DFT results

Q: What does DFT (r2SCAN) give for In<sub>3</sub>PtRh<sub>2</sub>La<sub>3</sub> (space group P-62m, no. 189)?
A: The principal EFG component V<sub>zz</sub> at the In site is 2.58 ×10²¹ V/m², the asymmetry parameter of the electric field gradient at In is 0.05, the magnitude of the In quadrupole coupling constant is 48.2 MHz and the highest pure quadrupole resonance frequency of indium is 8.03 MHz.

Task: estimate the r²SCAN+U+rVV10 result for MnNbCl6 (space group C2/c).
Answer: average net Bader charge per Mn atom 1.45 e, average net Bader charge per Nb atom 2.20 e and average net Bader charge per Cl atom -0.61 e